Computed values

Within DFT-r2SCAN, As2MnNi7 (I4/mmm, no. 139) is found to have a maximum integrated spin magnetization within an atomic sphere of 3.68 μB.
Within DFT-r2SCAN, the (120) surface of vysotskite (PdS) (P42/m) is found to have a surface energy γ of 0.89 J m⁻².
CdO3V (Pnma, no. 62) (300 K) was studied in r²SCAN+U, where its lattice thermal conductivity equals 3.5 W m-1 K-1, its κ_L (isotopically pure) equals 3.5 W m-1 K-1, its lattice thermal conductivity at a grain size of 100 nm equals 2.5 W m-1 K-1, its lattice thermal diffusivity equals 1.5 mm²/s, its heat capacity at constant volume (C_v) equals 2.37 MJ/(m³ K) and its heat-capacity-weighted relative anharmonic linewidth (% of phonon frequency) equals 2.8.
Within r²SCAN+SOC, mobile holes (h⁺) in Ba2Pb (Pnma, no. 62) (remark: The undoped crystal's own electrons and holes change the coefficient by 10 μV/K or more up to 10¹⁸ per cm³ at 300 K, up to 10¹⁹ at 600 K and up to 10²⁰ at 900 K, and the second set's often at heavier doping and lower temperature too. Those values, of which some even have their sign reversed, hang on the gap, and on giving electrons and holes the same relaxation time. r2SCAN usually makes a gap too narrow) is found to have a S (300 K, doping 1e+18 cm⁻³) of 303 μV/K, a S (300 K, doping 1e+19 cm⁻³) of 226 μV/K, a S (300 K, doping 1e+20 cm⁻³) of 92 μV/K and a S (300 K, doping 1e+21 cm⁻³) of 42 μV/K.
Within r²SCAN+rVV10, the (51-1) surface of YCu2Ga3 (C2/m) is found to have a surface energy γ of 1.47 J m⁻².
Within mBEEF, Al4PtSn (P4/mmm, no. 123) (lattice fixed to that of PtAl4Ge) is found to have a N(E) within ~0.2 eV of E_F of 0.214 states/eV per atom.
Within DFT (LDA), titanium(II) selenide (Pnma, no. 62) (remark: doubtful: it includes the strain energy of another functional's geometry) is found to have an enthalpy of formation of -1.24 eV atom⁻¹. In the lab, TiSe (phase not stated) shows a formation enthalpy of -222 kJ/mol (298.15 K, provisional value, uncertainty 42 kJ/mol, phase homogeneity range uncertain, calorimetry).
AlMnNiRu (F-43m, no. 216) was studied in DFT-r2SCAN, where its Mn 3d PDOS per atom integrated over occupied states equals 5.6, its occupied Mn 3d band center relative to the Fermi level equals -2.56 eV, its Ni 3d PDOS per atom integrated over occupied states equals 8.8, its occupied Ni 3d band center relative to the Fermi level equals -2.24 eV, its Ru 4d PDOS per atom integrated over occupied states equals 7.7 and its occupied Ru 4d band center relative to the Fermi level equals -2.45 eV.
Cu2La2O5 (Pbam, no. 55) was studied in DFT-r2SCAN, where its ratio of bulk to shear moduli (K/G) equals 2.22, its longitudinal acoustic velocity equals 5.49 km s⁻¹, its shear sound velocity equals 2.91 km s⁻¹, its average speed of sound equals 3.25 km s⁻¹, its Debye temperature θ_D equals 418 K and its minimum lattice thermal conductivity κ_min equals 1.2 W m-1 K-1.
In6AlAs6P (R3m) (-3% biaxial strain in the (0001) plane, other dimensions held) was studied in DFT-HSE06, where its calculated VBM–CBM gap equals 0.98 eV.
Within r²SCAN+rVV10, CaSe2Sn (Imma, no. 74) is found to have a magnetization M of 0.00 μB per atom.
Within DFT-r2SCAN, Al5Ba6N (R-3c, no. 167) is found to have a stiffness matrix element C11 of 49.9 GPa, a stiffness matrix element C12 of 19.2 GPa, a stiffness matrix element C13 of 16.2 GPa, a stiffness matrix element C33 of 53.5 GPa, a stiffness matrix element C44 of 18.1 GPa and a stiffness matrix element C14 of 3.5 GPa.
AuGeHo (P6_3mc, no. 186) was studied in DFT-r2SCAN, where its orbital-resolved DOS at E_F for Ho 5d (eV⁻¹ per Ho atom) equals 0.21, its orbital-resolved DOS at E_F for Au 5d (eV⁻¹ per Au atom) equals 0.030, its orbital-resolved DOS at E_F for Ge 4s (eV⁻¹ per Ge atom) equals 0.006 and its orbital-resolved DOS at E_F for Ge 4p (eV⁻¹ per Ge atom) equals 0.046.
Within r²SCAN+U+rVV10, MnO4Pd (C2/m, no. 12) is found to have an electron band mass of 1.10 m_0.
Within r²SCAN+U, Cs3F9K2Pu (P-3m1, no. 164) is found to have a magnitude of the Pu spin magnetic moment with spin-orbit coupling of 3.34 μB and a net spin magnetic moment including spin–orbit interaction of 3.84 μB per formula unit.
Ba5Ga5Sn (P-6m2, no. 187) (+3.6% biaxial strain parallel to (0001), zero out-of-plane strain) was studied in DFT-r2SCAN, where its mean nearest-neighbour (NN) spacing equals 3.159 Å, its shortest Ba–neighbor distance in the first coordination shell equals 3.551 Å and its longest Ba–X distance (X = first-shell neighbor) equals 4.592 Å.
Within DFT-r2SCAN, AsGa7N6 (R3, no. 146) is found to have an electronic contribution to the dielectric constant from r2SCAN of 6.66.
Al2Ga9Mg (P4/mmm, no. 123) was studied in DFT-r2SCAN, where its plasma energy equals 9.69 eV, its rms Fermi velocity ⟨v_F²⟩^(1/2) equals 13.0 ×10⁵ m/s, its interconnect figure of merit ρλ equals 7.21 ×10⁻¹⁶ Ω m², its minimum plasma energy ħω_p equals 9.12 eV, its maximum plasma frequency equals 9.97 eV and its product of resistivity and electron mean free path along the most favourable axis equals 6.79 ×10⁻¹⁶ Ω m².
CHf2Rh6 (Fm-3m, no. 225) was studied in PBEsol+DMFT, where its maximum long-time d-shell magnetic moment in the paramagnetic phase equals 0.093 μB, its maximum equal-time d-shell moment equals 1.256 μB and its quasiparticle mass enhancement factor m*/m_b equals 1.147.
Cs7Li4O16Ta4Tl (P1, no. 1) was studied in r²SCANh, where its enthalpy of formation equals -2.45 eV atom⁻¹.
Free carriers (electrons) in spinel zinc gallium oxide (Fd-3m, no. 227) was studied in HSE06+SOC, where its S (600 K, doping 1e+18 cm⁻³) equals -419 μV/K, its S (600 K, doping 1e+19 cm⁻³) equals -227 μV/K and its S (600 K, doping 1e+20 cm⁻³) equals -77 μV/K.
Within DFT-r2SCAN, Ga3PdZr2 (Cm, no. 8) is found to have a Zr 4d PDOS per atom integrated over occupied states of 3.0, an occupied Zr 4d band center relative to the Fermi level of -1.92 eV, a Pd 4d PDOS per atom integrated over occupied states of 9.2, an occupied Pd 4d band center relative to the Fermi level of -3.68 eV, a Ga 4s PDOS per atom integrated over occupied states of 1.0 and an occupied Ga 4s band center relative to the Fermi level of -7.06 eV.
Au4ScV (P4/mmm, no. 123) was studied in DFT-r2SCAN, where its DOS at E_F equals 0.23 per eV per atom.
Within r²SCAN+rVV10 shifted to the HSE06 gap, C12H12ClCuN5O6 (P-1) is found to have a RI at 589 nm (4° from the c axis) of 1.51, a refractive index n at 37° from [100] (λ = 589 nm) of 1.85 and a RI at 589 nm (vibration direction 57° from b) of 2.01.